Computed values

triclinic VOF2 (space group #1) was studied in r2SCAN+U, where its formation energy from the elements equals -2.9 eV/atom.
tetragonal Ba2AtBrF2 (space group #99) was studied in r2SCAN+rVV10 shifted to the HSE06 gap, where its lowest photon energy with direct absorption coefficient α_dir ≥ 1 μm⁻¹ equals 5.18 eV, its calculated onset energy in excess of the band gap E_g equals 0.13 eV, its lowest photon energy with direct absorption coefficient α_dir ≥ 10 μm⁻¹ equals 5.87 eV, its absorption coefficient at 589 nm from direct transitions equals 0.00 per μm and its maximum theoretical PV efficiency for a 0.5-micrometer-thick absorber (direct absorption only) equals 0.0 %.
Within HSE06 + SOC, electron transport in tetragonal ZnIn2GeN4 (space group #121) is found to have a thermopower at 900 K for a doping level of 1e+18 cm⁻³ of -387 μV K⁻¹, a thermopower at 900 K for a doping level of 1e+19 cm⁻³ of -200 μV K⁻¹ and a thermopower at 900 K for a doping level of 1e+20 cm⁻³ of -70 μV K⁻¹.
Within r²SCAN, trigonal CaPdTeO6 (space group #163) is found to have a u_rms,∥c(Ca, 298 K) of 0.075 Å, a u_rms,⊥c(Ca, 298 K) of 0.084 Å, a u_rms,∥c(Pd, 298 K) of 0.070 Å, a u_rms,⊥c(Pd, 298 K) of 0.054 Å, a u_rms,∥c(Te, 298 K) of 0.071 Å and a u_rms,⊥c(Te, 298 K) of 0.055 Å.